Calculated properties

Calculations on nitrosonium hexafluorophosphate (Pc) with r2SCAN+rVV10 yield a volume of the conventional unit cell (18 atoms) of 206.6 Å³.
Calculations on SrCaAuAl (Amm2) with SevenNet-0 (machine-learned potential) yield a cell volume V (8 atoms) of 237.1 Å³ and a volume per atom of 29.64 Å³.
Calculations on zincblende gallium phosphide with PET-MAD-S 1.6 (machine-learned potential) yield a volume of the unit cell (8 atoms) of 161.8 Å³ and a volume per atom of 20.22 Å³.
With PET-OMAD-S (machine-learned potential), we obtain for Mg3P (Pm-3m) a volume of the conventional unit cell of 74.64 Å³, a number of atoms in the cell of 4 and a volume per atom of 18.66 Å³.
Calculations on Ba1 Ca4 La2 Ni2 Sr1 (I4/mmm) with r2SCAN+SOC yield a unit cell volume of 735.0 Å³ and a number of formula units Z of 2.
Calculations on Cs1 F9 Fe3 Rb2 (P6$_3$/mmc) with PBE+U yield a unit-cell volume of 488.1 Å³ and a number of atoms in the cell of 30.
With r2SCAN meta-GGA, we obtain for cesium hydrosulfide (P2$_1$/m) a unit-cell volume (Z = 2) of 186.9 Å³.
With r2SCAN meta-GGA, we obtain for Yb2CCl2 (P-3m1) a unit-cell volume of 108.1 Å³ and a number of formula units Z of 1.
With r2SCAN meta-GGA, we obtain for yttrium fluoroselenide (I4/m) a volume of the unit cell of 542.9 Å³ and a number of atoms in the cell of 24.
With EAM (force field), we obtain for TiAl5 (Amm2) a cell volume of 207.1 Å³, a number of atoms in the cell of 12 and a volume per atom of 17.26 Å³.
With DFT (PBEsol), we obtain for Ag1 Mg2 Y1 (F$\bar{4}$3m) a conventional cell volume of 345.5 Å³ and a number of atoms in the cell of 16.
Calculations on Al1 Ni2 O7 Sr2 Y1 (Ima2) with r2SCAN+U yield a cell volume V (52 atoms) of 668.2 Å³.
With r2SCAN meta-GGA, we obtain for O2 Pb3 Y6 (I4/mmm) a unit cell volume of 544.9 Å³, a number of formula units Z of 2 and a volume per atom of 24.77 Å³.
With r2SCAN+rVV10, we obtain for ordered PbI$_{0.5}$BrCl$_{0.5}$ (Pmc2$_1$) a unit-cell volume (12 atoms) of 361.8 Å³.
Calculations on ordered Rb$_{0.5}$Li$_{0.5}$Cl (P4/nmm) with r2SCAN+D3(BJ) yield a unit cell volume of 202.3 Å³, a number of atoms in the cell of 8 and a volume per atom of 25.29 Å³.
With r2SCAN+rVV10, we obtain for C$_6$H$_{14}$F$_2$N$_2$O$_{10}$Sn$_2$ (P$\bar{1}$) a unit-cell volume of 336.7 Å³, a number of atoms in the cell of 36 and a volume per atom of 9.352 Å³.
With rVV10, we obtain for C2 Hg2 N1 P3 (P2$_1$) a volume of the conventional unit cell (16 atoms) of 363.0 Å³.
Calculations on Al1 Au1 Ge1 Te4 (I$\bar{4}$) with HSE06+D3 yield a conventional cell volume (14 atoms) of 403.2 Å³.
Calculations on N4 Nb1 Ti1 W2 (Pmm2) with r2SCAN meta-GGA yield a unit cell volume of 81.62 Å³, a number of formula units Z of 1 and a volume per atom of 10.20 Å³.
With DFT (PBEsol), we obtain for Nb4Al4Si2C9 (P-3m1) a unit cell volume (19 atoms) of 208.6 Å³.
With HSE06 hybrid DFT, we obtain for Ge1 O6 Ti1 Zn2 (R3) a unit cell volume (hexagonal axes) of 294.6 Å³ and a number of formula units Z of 3.
Calculations on Ag3 Ni1 Pt2 (C2/m) with r2SCAN+rVV10 yield a cell volume of 180.7 Å³, a number of atoms in the cell of 12 and a volume per atom of 15.05 Å³.
Calculations on Be1 Cd3 S2 Te2 (Pmm2) with r2SCAN meta-GGA yield a volume of the unit cell (Z = 1) of 214.7 Å³.
With r2SCAN+rVV10, we obtain for ordered Cd$_{0.5}$Zn$_{0.5}$SnN$_2$ (Pc) a cell volume (16 atoms) of 230.1 Å³.
Calculations on Be1 Li2 Sn1 (F$\bar{4}$3m) with MACE-MPA-0 (machine-learned potential) yield a unit-cell volume of 233.2 Å³, a number of formula units Z of 4 and a volume per atom of 14.58 Å³.
With r2SCAN meta-GGA, we obtain for Ge1 Mg1 Rh2 (Fm$\bar{3}$m) a conventional cell volume of 221.6 Å³, a number of formula units Z of 4 and a volume per atom of 13.85 Å³.
With DFT (PBE), we obtain for Cd1 P2 Ru1 (R3m) a unit cell volume (hexagonal axes) of 254.7 Å³, a number of formula units Z of 3 and a volume per atom of 21.22 Å³.
Calculations on Ag1 Ga1 Ru1 (Pmmm) with HSE06 hybrid DFT yield a volume of the unit cell (Z = 1) of 54.52 Å³.
With rev-vdW-DF2, we obtain for tin monophosphide (R$\bar{3}$m) a unit cell volume (hexagonal axes) of 323.2 Å³ and a number of atoms in the cell of 12.
Calculations on Sc3Zr3Si2P4S24Cl (P1) with r2SCAN meta-GGA yield a unit cell volume (Z = 1) of 912.4 Å³.
Calculations on tellurium dioxide (I$\bar{4}$2d) with r2SCAN+D4 yield a volume of the unit cell (24 atoms) of 345.4 Å³ and a volume per atom of 14.39 Å³.
With r2SCAN meta-GGA, we obtain for Ca5Au4 (P21/c) a unit cell volume (Z = 2) of 471.4 Å³.